Computed values

When cerium actinium uranium nitride (CeAc2UN4) [P2/m] is calculated with r2SCAN meta-GGA, the volume is 17.7 Å³ per atom.
When Fe3Ni [Pm-3n] is calculated with r2SCAN meta-GGA, the volume is 11.7 Å³ per atom.
We ran r2SCAN meta-GGA on ScZr7Ni4Pd4Sn8 [Imm2] and found that its bulk modulus is 126 GPa.
We ran r2SCAN+rVV10 with HSE06 band edges on a C-for-O substitution in SnPO3F [P2_1/c] (site multiplicity 4, Wyckoff letter e, coordinates 0.31 0.19 0.54) and found that its transition level above valence band (+2/+1) is 0.39 eV, its transition level below conduction band (+2/+1) is 4.07 eV, its transition level above valence band (-1/-2) is 2.63 eV and its transition level below conduction band (-1/-2) is 1.82 eV.
When Na5H3F2 [C2/m] is calculated with HSE06+BSE, the binding energy of the lowest direct exciton is 1.285 eV, the energy of the lowest bright exciton is 4.715 eV and the refractive index at 589 nm with excitons is 1.780.
We ran r2SCAN+U+rVV10 on C2H14Mn2N2O10P2 [P1] and found that its energy above hull is 42 meV/atom and its density is 2.44 g/cm³.
We ran r2SCAN meta-GGA on a (110) slab of TaPt4 intermetallic [I4/m] (13.3 Å thick film) and found that its mean distance to the nearest neighbour is 2.714 Å, its distance between the film's outermost nuclei is 12.12 Å and its shortest distance between two atoms is 2.668 Å.
When MoCo3Al2 intermetallic [P4/mmm] is calculated with DFT (PBEsol), the lattice constant a is 2.729 Å, the lattice constant c is 9.373 Å, the density is 7.774 g/cm³, the mean distance to the nearest neighbour is 2.455 Å and the mean distance from Co to its 13 nearest neighbours is 2.595 Å.
When yttrium aluminum silicide (Y2AlSi2) [Immm] is calculated with r2SCAN meta-GGA, the electrons per atom (filled shells, Y 4d) is 2.2, the band centre from the Fermi level (filled shells, Y 4d) is -1.99 eV, the electrons per atom (filled shells, Al 3p) is 2.2, the band centre from the Fermi level (filled shells, Al 3p) is -3.32 eV, the electrons per atom (filled shells, Si 3p) is 3.0 and the band centre from the Fermi level (filled shells, Si 3p) is -2.96 eV.
We ran optPBE-vdW on Ti2Pt3Zn2 intermetallic [R-3m] and found that its calculated band gap is 0.00 eV.
We ran r2SCAN meta-GGA on Sc2C3N6 [C2/m] and found that its bulk modulus is 126 GPa.
When Mg2ICl3 [P-3m1] is calculated with r2SCAN+rVV10, the mean electron mass is 0.37 electron masses.